Simulation summary

At the DFT-r2SCAN level, Ni2Pd3 in C2/c shows a unit cell volume of 269.2 Å³ and a number of atoms in the cell of 20.
According to SevenNet-l3i5+D3(BJ) (machine-learned potential), SnKFI2 in P21/m (remark: doubtful: it relaxed to a cell whose proportions differ from the given one's by over 8%) has a unit cell volume (10 atoms) of 318.5 Å³.
At the DFT-PBEsol level, ordered GaP0.25As0.75 in Cm shows a unit cell volume of 358.3 Å³ and a number of atoms in the cell of 16.
At the PW91 level, ordered Cd0.8Zn0.2Se0.8S0.2 in Cm shows a unit cell volume (20 atoms) of 560.0 Å³ and a volume per atom of 28.00 Å³.
At the DFT-HSE06 level, chalcopyrite ZnSiSb2 shows a unit cell volume of 440.9 Å³ and a number of atoms in the cell of 16.
At the DFT-PBEsol level, Ru7Cu intermetallic in Cmm2 shows a unit cell volume (16 atoms) of 210.5 Å³.
According to DFT-r2SCAN, KH (potassium hydride) in P63/mmc has a unit cell volume (4 atoms) of 89.56 Å³.
According to r2SCAN+rVV10, Hf3SbS8 in R-3m has a unit cell volume (hexagonal axes, 36 atoms) of 836.3 Å³.